Simulation summary

Calculations on LiPbCrO4 (Imma) with r²SCAN + spin-orbit coupling yield a Cr orbital moment for magnetization along the a axis of -0.028 μ_B.
Calculations on Al3 Mn2 V1 (P4mm) with r²SCAN + spin-orbit coupling yield a V orbital moment for magnetization along the c axis of -0.019 μ_B and a V orbital moment for magnetization along the a axis of -0.019 μ_B.
With r²SCAN + spin-orbit coupling, we obtain for Ag2 Co1 Sc8 (C2/m) a Co orbital moment for magnetization along the b axis of 0.041 μ_B.
With r²SCAN + spin-orbit coupling, we obtain for Au1 Pd9 Pt2 (P4/mmm) an Au orbital moment for magnetization along the c axis of 0.029 μ_B and an Au orbital moment for magnetization along the a axis of 0.025 μ_B.
Calculations on In1 O6 Ra2 Ru1 (Fm-3m) with r²SCAN + spin-orbit coupling yield an O orbital moment for magnetization along the c axis of 0.003 μ_B and an O orbital moment for magnetization along the a axis of 0.003 μ_B.
Calculations on Mn4AuGeN2 (P-6m2) with r²SCAN + spin-orbit coupling yield a μ_orb of Au (spins ∥ [120]) of 0.009 μ_B.
With r²SCAN + spin-orbit coupling, we obtain for In1 Te3 V1 (P21/m) a V orbital moment for magnetization along [0.18 0 1] of -0.017 μ_B and a V orbital moment for magnetization along the b axis of -0.039 μ_B.
Calculations on Co1 Hf2 Zr1 (P4/mmm) with r²SCAN + spin-orbit coupling yield a Hf orbital moment for magnetization along the c axis of -0.002 μ_B, a Co orbital moment for magnetization along the c axis of 0.065 μ_B and a Co orbital moment for magnetization along the a axis of 0.067 μ_B.
Calculations on Hf1 Mn1 Pd14 (P4/mmm) with r²SCAN + spin-orbit coupling yield a Hf orbital moment for magnetization along the c axis of -0.002 μ_B and a Hf orbital moment for magnetization along the a axis of -0.002 μ_B.
Calculations on RbEuSb (P4/nmm) with r²SCAN + spin-orbit coupling yield a Eu orbital moment for magnetization along the c axis of -0.077 μ_B.
Calculations on Mg3CoPd2In3 (P-62m) with r²SCAN + spin-orbit coupling yield a Co orbital moment for magnetization along the c axis of 0.091 μ_B and a Co orbital moment for magnetization along the a axis of 0.086 μ_B.
Calculations on Fe2PdPt4Cu (P4mm) with r²SCAN + spin-orbit coupling yield a Cu orbital moment for magnetization along the c axis of -0.003 μ_B.
With r²SCAN + spin-orbit coupling, we obtain for Sc3MgFe (Pmma) a Fe orbital moment for magnetization along the b axis of 0.048 μ_B.
Calculations on V4CoRh4 (I4/mmm) with r²SCAN + spin-orbit coupling yield a V orbital moment for magnetization along the c axis of -0.004 μ_B, a Co orbital moment for magnetization along the c axis of 0.060 μ_B, a Rh orbital moment for magnetization along the c axis of 0.008 μ_B, a V orbital moment for magnetization along the a axis of -0.009 μ_B, a Co orbital moment for magnetization along the a axis of 0.049 μ_B and a Rh orbital moment for magnetization along the a axis of 0.004 μ_B.
With r²SCAN + spin-orbit coupling, we obtain for Y3Fe2Ni7 (R-3m) a Fe orbital moment for magnetization along the c axis of 0.055 μ_B.
Calculations on Cr1 Se3 Sn1 (R-3) with r²SCAN + spin-orbit coupling yield a Se orbital moment for magnetization along the c axis of 0.001 μ_B and a Se orbital moment for magnetization along the a axis of 0.003 μ_B.
Calculations on Fe1 Ge1 Hf1 (P4/nmm) with r²SCAN + spin-orbit coupling yield a Fe orbital moment for magnetization along the c axis of 0.060 μ_B, a Ge orbital moment for magnetization along the c axis of 0.004 μ_B and a Fe orbital moment for magnetization along the a axis of 0.090 μ_B.
With r²SCAN + spin-orbit coupling, we obtain for Ni2 Pt1 Rh1 (I4/mmm) a Ni orbital moment for magnetization along the c axis of 0.057 μ_B and a Pt orbital moment for magnetization along the a axis of 0.118 μ_B.
Calculations on Sr3CaMn2O5S2 (I-4m2) with r²SCAN + spin-orbit coupling yield a Mn orbital moment for magnetization along the c axis of -0.025 μ_B.
With r²SCAN + spin-orbit coupling, we obtain for Co3 Ga2 La1 (P6/mmm) a Co orbital moment for magnetization along the c axis of 0.079 μ_B and a Co orbital moment for magnetization along the a axis of 0.074 μ_B.
With r²SCAN + spin-orbit coupling, we obtain for Al2 Co1 Mn1 (P4/mmm) a Co orbital moment for magnetization along the c axis of 0.006 μ_B and a Co orbital moment for magnetization along the a axis of 0.003 μ_B.
With r²SCAN + spin-orbit coupling, we obtain for Fe1 Mo1 Ta1 V1 (F-43m) a Ta orbital moment for magnetization along the a axis of -0.023 μ_B, a V orbital moment for magnetization along the a axis of -0.052 μ_B and a Fe orbital moment for magnetization along the a axis of 0.061 μ_B.
With r²SCAN + spin-orbit coupling, we obtain for Co2RhGa4 (I4/mmm) a Co orbital moment for magnetization along the a axis of 0.049 μ_B.
With r²SCAN + spin-orbit coupling, we obtain for Mn3 Si2 V3 (R32) a V orbital moment for magnetization along the c axis of -0.012 μ_B and a V orbital moment for magnetization along the a axis of -0.011 μ_B.
With r²SCAN + spin-orbit coupling, we obtain for BaAgCuF6 (C2) an Ag orbital moment for magnetization along [1 0 0.61] of 0.090 μ_B, a Cu orbital moment for magnetization along [1 0 0.61] of 0.044 μ_B, an Ag orbital moment for magnetization along [−0.58 0 1] of 0.040 μ_B and a Cu orbital moment for magnetization along [−0.58 0 1] of 0.089 μ_B.
Calculations on Fe3 Ni1 (P2/m) with r²SCAN + spin-orbit coupling yield a Ni orbital moment for magnetization along [1 0 −0.06] of 0.062 μ_B and a Ni orbital moment for magnetization along the b axis of 0.050 μ_B.
With r²SCAN + spin-orbit coupling, we obtain for HfVAl2 (P4/mmm) a Hf orbital moment for magnetization along the c axis of -0.016 μ_B, a V orbital moment for magnetization along the c axis of -0.057 μ_B and a V orbital moment for magnetization along the a axis of -0.053 μ_B.
Calculations on Cu2 Mn2 Pd3 (C2/m) with r²SCAN + spin-orbit coupling yield a Cu orbital moment for magnetization along the b axis of 0.003 μ_B.
With r²SCAN + spin-orbit coupling, we obtain for Fe1 In4 Mg1 (Pmma) a Fe orbital moment for magnetization along the c axis of 0.066 μ_B.
With r²SCAN + spin-orbit coupling, we obtain for spinel MgTi2S4 (Fd-3m) a Ti orbital moment for magnetization along the a axis of -0.014 μ_B.
Calculations on Cr4 Cu1 S8 (F-43m) with r²SCAN + spin-orbit coupling yield a Cu orbital moment for magnetization along the a axis of 0.020 μ_B and a Cr orbital moment for magnetization along the a axis of -0.020 μ_B.
Calculations on Fe6 Pt1 Rh1 (P4/mmm) with r²SCAN + spin-orbit coupling yield a Rh orbital moment for magnetization along the c axis of 0.050 μ_B.